{"formula": "Zr3SiO8", "sg": "I-42m, no. 121", "xc": "r²SCAN", "gravimetric heat capacity at constant volume (298 K) [kJ/(kg K)]": 0.490}
{"formula": "Bi2Cu2O2TeSe", "sg": "P4mm, no. 99", "xc": "r²SCAN + spin-orbit coupling", "remark": "The undoped crystal's own electrons and holes change the coefficient by 10 μV/K or more up to 10²⁰ per cm³ at 300 K, up to 10²⁰ at 600 K and up to 10²¹ at 900 K, and the second set's often at heavier doping and lower temperature too. Those values, of which some even have their sign reversed, hang on the gap, and on giving electrons and holes the same relaxation time. r2SCAN can close a real gap. HSE06 gives these bands a gap of 0.24 eV", "intrinsic carrier concentration at room temperature [cm⁻³]": 1.7e+19, "intrinsic carrier concentration at 600 K [cm⁻³]": 6.1e+19, "intrinsic carrier concentration at 900 K [cm⁻³]": 1.3e+20}